Simulation summary

compound & space group & system & theory & result \\
\hline
TiNiB & Cmcm, No. 63 & - & r2SCAN, Reuss's bound at 300 K & r2SCAN Reuss-averaged bulk modulus at 300 K 209.6 GPa \\
Zr4NiPt & I422, No. 97 & - & r2SCAN & C_abs/V of a small sphere in water (400–700 nm) 15 μm²/μm³; C_abs/V of a small sphere in water (700–1350 nm) 4.0 μm²/μm³ \\
(0001)-oriented GaRhO3 surface & R-3, No. 148 & top layer Ga, then 3 O, from the bulk band edges & r2SCAN & CBM depth below vacuum 3.9 eV \\
NbPd2Zn & I4/mmm, No. 139 & - & MACE-MPA-0 (machine-learned potential) & B0 155 GPa \\
(0001)-oriented SmZnPO surface & R-3m, No. 166 & - & r2SCAN & surface energy per unit area 0.5 J/m2 \\
La4SnSe3 & I4/mmm & -2.25% uniaxial strain along [110] & r2SCAN-L & computed electronic band gap 0.0 eV \\
ordered Ga0.25Al0.75P & P-43m, No. 215 & antisite P on the Al sublattice (PAl) & r2SCAN with HSE06 band edges & 0–0 transition energy for hole capture starting from charge state +1 1.26 eV; lattice relaxation energy for hole capture by the +1 charge state 0.24 eV; average phonon energy ⟨ħω⟩ for hole trapping at a defect of charge +1 41 meV; lower limit of the Huang-Rhys parameter for hole capture at q = +1 5.8; classical barrier for nonradiative hole capture in charge state +1 1.10 eV; vertical emission energy for radiative hole capture by the +1 state 1.02 eV \\
Pd6Ga2B & Fm-3m, No. 225 & - & r2SCAN & C_abs/V of a small sphere in water (400–700 nm) 18 μm²/μm³; C_abs/V of a small sphere in water (700–1350 nm) 2.5 μm²/μm³ \\